Simulation summary

* Mg3Cd3S3TeSe2 (P31m, No. 157): LDA cell volume V 310.1 Å³, number of atoms in the cell 12
* TiPt2Ge3 (Pm, No. 6): PET-OMat-S (machine-learned potential) cell volume V 104.2 Å³, number of atoms in the cell 6
* Zr3CdN (Pm-3m): r2SCAN+rVV10 cell volume V 90.20 Å³, number of atoms in the cell 5, volume per atom 18.04 Å³
* In2AlN3 (I4/mmm): r2SCAN cell volume V (Z = 2) 136.3 Å³
* zirconium trisulphide (P21/m, No. 11): optB88-vdW cell volume V 169.3 Å³, number of atoms in the cell 8, volume per atom 21.16 Å³
* La2Rh2Cd (P4/mbm): r2SCAN+rVV10 cell volume V 228.9 Å³, number of formula units Z 2
* NaRhS2 (R-3m, No. 166): HSE06 cell volume V (hexagonal axes) 210.6 Å³, number of formula units Z 3
* Ir4AlIn2Sn3 (P2/m): PBEsol cell volume V (10 atoms) 185.8 Å³